Formula  Space group  Theory  Remark  Result
normal spinel Mg2SnO4  -  DFT (PBEsol)  -  unit cell volume (Z = 8) 631.7 Å³
Cs2MgPbSe4  I-42m  hybrid DFT (HSE06)  -  unit cell volume 552.6 Å³; number of atoms in the cell 16
cubic Tl3TaSe4  #217  r2SCAN+rVV10  -  unit cell volume (16 atoms) 488.0 Å³
TiCrS2  P-3m1  DFT (PBE)  doubtful  unit cell volume (Z = 1) 61.03 Å³
monoclinic Na2ZnSiSe4  #7  r2SCAN+rVV10  -  unit cell volume (16 atoms) 391.8 Å³
rhombohedral CsBiF4  #166  DFT (r2SCAN)  -  unit cell volume (hexagonal axes, Z = 3) 356.5 Å³
orthorhombic Cr3C  #62  hybrid DFT (HSE06)  -  unit cell volume 149.1 Å³; number of atoms in the cell 16; volume per atom 9.319 Å³
RbFeF6  R-3m  DFT (r2SCAN)  -  unit cell volume (hexagonal axes) 364.2 Å³; number of atoms in the cell 24
Cs2HgSe  Fm-3m  hybrid DFT (HSE06)  -  unit cell volume (16 atoms) 661.5 Å³
tetragonal La2CoGaSb  #123  r2SCAN+rVV10  -  unit cell volume (5 atoms) 126.0 Å³; volume per atom 25.20 Å³
rhombohedral Ag6TeO6  #148  SevenNet-0 (machine-learned potential)  doubtful: it relaxed to a cell whose proportions differ from the given one's by over 8%  unit cell volume (hexagonal axes) 603.3 Å³; number of formula units Z 3
rhombohedral Ra3Pd8  #160  DFT (r2SCAN)  -  unit cell volume (hexagonal axes) 747.1 Å³; number of formula units Z 3
orthorhombic Mg2ZnO3  #36  MACE-MPA-0 (machine-learned potential)  -  unit cell volume 292.7 Å³; number of atoms in the cell 24
cubic W4AlSe8  #216  DFT (r2SCAN)  -  unit cell volume (Z = 4) 1069 Å³
CaGaSnH  P3m1  PET-OMAD-S (machine-learned potential)  -  unit cell volume (4 atoms) 77.90 Å³
trigonal Li5Zn2Si2  #164  r2SCAN+rVV10  -  unit cell volume (9 atoms) 122.6 Å³
LaCoNb2O7Cl  P4/mmm  DFT (PBEsol)  -  unit cell volume (12 atoms) 173.9 Å³
orthorhombic Ge3Si2  #44  DFT (PBEsol)  -  unit cell volume 431.3 Å³; number of formula units Z 4
CsCa2NH2  P-3m1  r2SCAN+rVV10  -  unit cell volume (6 atoms) 113.6 Å³
tetragonal BiFe2AlO6  #123  DFT (PBEsol)  doubtful  unit cell volume 104.4 Å³; number of formula units Z 1; volume per atom 10.44 Å³
orthorhombic NaLiAl2O4  #20  optB88-vdW  -  unit cell volume 379.8 Å³; number of formula units Z 4; volume per atom 11.87 Å³
orthorhombic TiCoIrPt  #47  DFT (r2SCAN)  -  unit cell volume 55.24 Å³; number of formula units Z 1; volume per atom 13.81 Å³
tetragonal WS4  #124  r2SCAN+rVV10  -  unit cell volume 181.5 Å³; number of formula units Z 2
wadsleyite (Mg2SiO4)  Imma  DFT (r2SCAN)  -  unit cell volume 537.6 Å³; number of atoms in the cell 56; volume per atom 9.600 Å³
MgMnZn2N  P4/mmm  MACE-MPA-0 (machine-learned potential)  not the ground state  unit cell volume 69.70 Å³; number of atoms in the cell 5; volume per atom 13.94 Å³
rhombohedral LaCoO3  #167  DFT (LDA)  -  unit cell volume (hexagonal axes) 315.3 Å³; number of atoms in the cell 30; volume per atom 10.51 Å³
hexagonal Ni3In2Bi  #191  DFT (r2SCAN)  -  unit cell volume (Z = 2) 214.9 Å³
rhombohedral YPdAg4  #160  r2SCAN-L  -  unit cell volume (hexagonal axes) 346.4 Å³; number of atoms in the cell 18
trigonal In3PSb2  #156  DFT (PBE)  -  unit cell volume (6 atoms) 198.1 Å³
monoclinic Zn2Al3InSi2N8  #5  DFT (r2SCAN)  -  unit cell volume (32 atoms) 348.8 Å³; volume per atom 10.90 Å³
trigonal CdHgSSe  #156  Stillinger-Weber (force field)  -  unit cell volume 105.7 Å³; number of formula units Z 1
tetragonal Co4GeSi  #123  PET-OMat-S (machine-learned potential)  -  unit cell volume (6 atoms) 76.91 Å³